Q: What does GGA-PBEsol give for Ge2Si7C3 (Cm)?
A: The unit cell volume is 360.3 Å³ and the number of atoms in the cell is 24.

Q: What does r2SCAN+D3(BJ) give for H2P2ZrO6 (P-3m1)?
A: The volume of the unit cell is 136.9 Å³ and the number of atoms in the cell is 11.

Task: estimate the HISS result for MgPb2Zn2Se5 (I-4m2).
Answer: cell volume V (Z = 2) 581.5 Å³

Task: estimate the r²SCAN result for Ag2Cu7O8 (Pmmm).
Answer: unit-cell volume (17 atoms) 194.3 Å³ and volume per atom 11.43 Å³